| crystal | space group | functional | result |
|---|---|---|---|
| Cs2SeF2Br2Cl2 | No. 69 | rMS-RPBEl | unit cell volume 1362 Å³; number of atoms in the cell 36 |
| RhSn2 | Fm-3m | MS2 | unit cell volume 250.9 Å³; number of atoms in the cell 12; volume per atom 20.91 Å³ |
| Cu2Co | No. 10 | r2SCAN meta-GGA | unit cell volume (6 atoms) 67.74 Å³ |
| Cd8Si8CSb15 | No. 5 | HSEsol | unit cell volume 1780 Å³; number of atoms in the cell 64 |
| CdHgMg2Te4 | No. 156 | GGA-PBEsol | unit cell volume 271.5 Å³; number of formula units Z 1 |
| Sn3Os3Si4 | No. 229 | GGA-PBE | unit cell volume 721.2 Å³; number of formula units Z 4 |
| PaLiNaBr6 | No. 163 | r2SCAN+rVV10 | unit cell volume (Z = 2) 547.0 Å³ |
| magnesium orthogermanate | No. 227 | GGA-PBEsol | unit cell volume 563.7 Å³; number of formula units Z 8 |